When ordered In0.75Ga0.25As0.5Sb0.5 (Pmm2) (under uniaxial strain of -1% in the [010] direction) is calculated with GGA-PBEsol, the energy relative to the unstrained cell is 0.600 meV/atom and the uniaxial stress, positive in tension is -0.558 GPa. When AuRh7 (Fm-3m) (uniaxially strained by +2.4% along [110], zero transverse strain) is calculated with GFN1-xTB (tight binding), the energy relative to the unstrained cell is 7.241 meV/atom and the uniaxial stress, positive in tension is 4.957 GPa.